Calculated properties

Q: What does r2SCAN+rVV10 give for mixed-valence perovskite CsAuI3?
A: The volume of the conventional unit cell is 809.6 Å³, the number of formula units Z is 4 and the volume per atom is 40.48 Å³.

Task: estimate the PET-OMAD-S (machine-learned potential) result for F4 K2 O1 Te1 in Cmcm.
Answer: volume of the conventional unit cell 588.1 Å³ and number of formula units Z 4

Task: estimate the PBE+U result for Fe1 Mn2 O4 in Imm2.
Answer: volume of the conventional unit cell 324.8 Å³ and number of atoms in the cell 28

Task: estimate the TM result for In1 Ir7 in Fm-3m.
Answer: volume of the conventional unit cell 467.5 Å³ and number of atoms in the cell 32

Q: What does optB88-vdW give for Ba1 S1 Se1 in Cc?
A: The volume of the conventional unit cell (12 atoms) is 387.9 Å³.

Task: estimate the r2SCAN meta-GGA result for B2 Nb1 Ni2 in C2/m.
Answer: volume of the conventional unit cell (Z = 2) 99.20 Å³

Q: What does r2SCAN meta-GGA give for B1 Ge2 La2 Ru2 in C2/m?
A: The volume of the conventional unit cell (Z = 2) is 281.7 Å³.

Task: estimate the r2SCAN meta-GGA result for Ba2 Ca1 Te3 in P-3m1.
Answer: volume of the conventional unit cell 239.7 Å³ and number of atoms in the cell 6

Task: estimate the r2SCAN+rVV10 result for Hf1 Ra1 Se3 in P63/mmc.
Answer: volume of the conventional unit cell 288.2 Å³ and number of formula units Z 2

Q: What does DFT (PBEsol) give for As1 W1 in P63mc?
A: The volume of the conventional unit cell is 67.46 Å³ and the number of formula units Z is 2.

Task: estimate the PET-MAD-S 1.6 (machine-learned potential) result for Mg3 O4 Zn1 in Pm-3m.
Answer: volume of the conventional unit cell 75.11 Å³ and number of formula units Z 1

Q: What does SCAN+rVV10 give for MgY3C in Pm-3m?
A: The volume of the conventional unit cell is 123.2 Å³ and the number of atoms in the cell is 5.

Q: What does DFT (PBEsol) give for KRh2Ge2 in I4/mmm?
A: The volume of the conventional unit cell is 192.6 Å³, the number of atoms in the cell is 10 and the volume per atom is 19.26 Å³.

Task: estimate the PET-OMat-S (machine-learned potential) result for ScTiZn4Al2 in P4/mmm.
Answer: volume of the conventional unit cell (8 atoms) 128.6 Å³

Task: estimate the PBE+D3(BJ) result for Al1 Ga1 N2 in Amm2.
Answer: volume of the conventional unit cell 299.8 Å³ and number of formula units Z 6

Q: What does rev-vdW-DF2 give for Ni1 O8 Pt3 in P-3m1?
A: The volume of the conventional unit cell (12 atoms) is 135.9 Å³.

Task: estimate the MACE-MPA-0 (machine-learned potential) result for La2Pd2Cd in P4/mbm.
Answer: volume of the conventional unit cell (10 atoms) 252.6 Å³

Task: estimate the DFT (PBEsol) result for Bi1 Cs2 Li4 Sb1 in Pmm2.
Answer: volume of the conventional unit cell 252.6 Å³ and number of formula units Z 1

Task: estimate the PET-OMAD-S (machine-learned potential) result for Al3 As4 Ga2 In1 P2 in P1.
Answer: volume of the conventional unit cell (24 atoms) 546.7 Å³ and volume per atom 22.78 Å³

Task: estimate the r2SCAN+rVV10 result for Ge2 O8 Pb2 Th1 in R-3m.
Answer: volume of the conventional unit cell (hexagonal axes) 546.4 Å³, number of formula units Z 3 and volume per atom 14.01 Å³

Task: estimate the r2SCAN+U, at 300 K with vibrations result for ureyite (NaCrSi2O6).
Answer: volume of the conventional unit cell (Z = 4) 425.2 Å³

Q: What does r2SCAN+rVV10 give for S11 Sb2 Ti4 in P3?
A: The volume of the conventional unit cell is 405.3 Å³ and the number of atoms in the cell is 17.

Task: estimate the HSE12s result for Bi1 V1 Zr1 in I4/mmm.
Answer: volume of the conventional unit cell 262.7 Å³ and number of formula units Z 4

Task: estimate the r2SCAN meta-GGA result for Al1 Ho1 O6 Te1 in P-31c.
Answer: volume of the conventional unit cell (Z = 2) 211.1 Å³

Q: What does r2SCAN+rVV10 give for BiIn2Te3 in P-3m1?
A: The volume of the conventional unit cell is 188.6 Å³ and the number of formula units Z is 1.

Q: What does r2SCAN+rVV10 give for TaCo2Al5 in I4/mmm?
A: The volume of the conventional unit cell (16 atoms) is 214.6 Å³.

Q: What does r2SCAN+rVV10 give for Al3 Ga1 Te10 in Cm?
A: The volume of the conventional unit cell is 919.2 Å³, the number of atoms in the cell is 28 and the volume per atom is 32.83 Å³.

Task: estimate the DFT (PBEsol) result for Gd2 Mo1 O2 in I4/mmm.
Answer: volume of the conventional unit cell 190.1 Å³, number of atoms in the cell 10 and volume per atom 19.01 Å³

Task: estimate the r2SCAN meta-GGA result for B1 InN.
Answer: volume of the conventional unit cell (8 atoms) 101.3 Å³

Q: What does r2SCAN meta-GGA give for Al7 Ti1 in Fm-3m?
A: The volume of the conventional unit cell (32 atoms) is 507.9 Å³.

Task: estimate the DFT-LDA result for Al2 As2 O1 Rb2 in C2/m.
Answer: volume of the conventional unit cell 316.9 Å³, number of atoms in the cell 14 and volume per atom 22.64 Å³

Task: estimate the HSE06+D3 result for LuOAt in P4/nmm.
Answer: volume of the conventional unit cell 136.6 Å³ and number of atoms in the cell 6